Al1 Cu2 In1 S2 Se2 [C2, No. 5]
functional: AMSET without the carriers' screening of phonons (r2SCAN's bands fitted to HSE06's, with spin-orbit coupling)
fraction of electron scattering due to polar phonons in the pure crystal at 900 K: 93 %
thermoelectric power factor (PF) anisotropy ratio, best/worst axis, with electron doping optimised for the best axis (AMSET, T = 900 K): 1.1
maximum n-type power factor along the best axis at 900 K (AMSET): 7.4 μW/(cm K²)
σ (AMSET, n_e = 10¹⁹ cm⁻³, T = 900 K): 111 S/cm
AMSET-calculated mobility at 900 K for an electron concentration of 10¹⁹ cm⁻³: 69 cm² V⁻¹ s⁻¹